Rb₂TeSe₄ (C2/m, #12) was studied in r2SCAN+rVV10, where its heat of formation equals -0.75 eV per atom.

Within r²SCAN, Mn₄KAsS₃ (Cmmm, #65) is found to have a heat of formation of -0.98 eV per atom.

yttrium telluride (Y₂Te₃) (Fddd, #70) was studied in PBE, where its heat of formation equals -1.45 eV per atom.

Within r2SCAN+rVV10, H₃F₆N (R3, #146) is found to have a heat of formation of -1.19 eV per atom.

FeMoF6 (P4/m) was studied in r2SCAN+U, where its heat of formation equals -2.69 eV per atom.

CoCs₄O₂I (Immm, #71) was studied in r²SCAN, where its heat of formation equals -1.24 eV per atom.

Within r²SCAN, FeBa₂SbO₆ (R3̄m, #166) is found to have a heat of formation of -2.31 eV per atom.

Within r2SCAN+U, Li₂Fe₂P₃O₁₁ (Cm, #8) is found to have a heat of formation of -2.34 eV per atom.

zirconium ruthenium antimonide (Zr₅RuSb₃) (P6̄2m, #189) (no spin) was studied in r²SCAN, where its heat of formation equals -0.73 eV per atom.

potassium manganese oxide (KMn₂O₄) (C2/c, #15) was studied in r2SCAN+U, where its heat of formation equals -1.81 eV per atom.

Within r²SCAN, yttrium gallium germanide (YGaGe) (P3m1, #156) is found to have a heat of formation of -0.73 eV per atom.

Within r2SCAN+U, manganese titanium oxide (Mn₄TiO₈) (C2/m, #12) is found to have a heat of formation of -2.27 eV per atom.